DFT results

* MoV2O8 in P1, #1: DFT (r2SCAN) net magnetization 0.00 μB/atom